First-principles data

Q: What does r2SCAN give for CuPS (Pnma)?
A: The lattice constant a is 11.08 Å, the lattice constant b is 3.548 Å, the lattice constant c is 5.282 Å, the density is 4.050 g/cm³ and the mean distance to the nearest neighbour is 2.144 Å.

Q: What does r²SCAN+rVV10 give for Tl2Sn2S3 (C2/c)?
A: The elastic constant (C44) is 14.9 GPa, the elastic constant (C55) is 17.4 GPa, the elastic constant (C66) is 7.4 GPa, the elastic constant (C15) is -0.9 GPa, the elastic constant (C25) is 5.4 GPa and the elastic constant (C35) is -5.0 GPa.

Q: What does r²SCAN+U+rVV10 give for CoSrKBr$_5$ (C2/c)?
A: The volume is 35.2 Å³ per atom.

Task: estimate the r2SCAN result for SnAlPt$_4$Sc$_2$ (Amm2).
Answer: formation energy -1.08 eV per atom

Task: estimate the r2SCAN result for Zn$_3$Zr$_2$ (P4/mbm).
Answer: unscreened plasma energy of free electrons 1.99 eV, least unscreened plasma energy over polarisations 1.72 eV, lowest plasmon 14.84 eV, plasmonic quality −ε1/ε2 at 633 nm 0.08, sunlight absorbed by an opaque piece 41 % and daylight through a 10 nm film 20 %

Q: What does r²SCAN+rVV10 give for MnBi$_3$Na$_4$Se$_8$ (R$\bar{3}$m)?
A: The states at Fermi level with spin-orbit coupling is 0.24 per eV per atom.

Q: What does PET-OMat-S (machine-learned potential) give for FeY$_2$C$_2$ (C2/m)?
A: The shear modulus (Hill average) is 48.93 GPa, the Young's modulus (Hill average) is 126.9 GPa, the Poisson's ratio (Hill average) is 0.296, the longitudinal speed of sound in a polycrystal is 5.551 km/s, the transverse speed of sound in a polycrystal is 2.986 km/s and the elastic Debye temperature is 397.3 K.

Q: What does r2SCAN give for Zn$_8$V (I4/mmm)?
A: The plasma frequency is 3.66 eV, the rms Fermi velocity is 4.49 ×10⁵ m/s, the resistivity times mean free path is 18.8 ×10⁻¹⁶ Ω m², the lowest plasma frequency is 3.39 eV, the highest plasma frequency is 4.14 eV and the resistivity times mean free path along best axis is 15.6 ×10⁻¹⁶ Ω m².

Task: estimate the r2SCAN result for PdNiBa$_2$N (P4/mmm).
Answer: colour CIELAB (L*) 73, colour CIELAB (a*) 1, colour CIELAB (b*) -1 and colour CIELAB (C*) 1

Q: What does r2SCAN give for Pt$_2$PdSrO$_6$ (Cmmm)?
A: The lowest optical phonon at the zone centre (negative if imaginary) is 109.6 cm⁻¹.

Task: estimate the r²SCAN+rVV10 result for HgZnTe2 (R3m) (at 300 K).
Answer: frequency below which heat is carried in 100 nm grains (50%) 50 cm-1 and frequency below which heat is carried in 100 nm grains (90%) 86 cm-1

Task: estimate the r²SCAN with HSE06's shift result for amorphous (ZrO$_2$)$_{0.817}$(Nb$_2$O$_5$)$_{0.112}$(La$_2$O$_3$)$_{0.071}$ (remark: a learned potential made the glass).
Answer: calculated Tauc gap 4.625 eV and refractive index at 633 nm 2.184